First-principles data

Crystal  Symmetry  Method  Highest principal refractive index at 1550 nm
monoclinic In2Te3Se2  Cm  r2SCAN+rVV10 with the gap of HSE06, with independent particles  3.57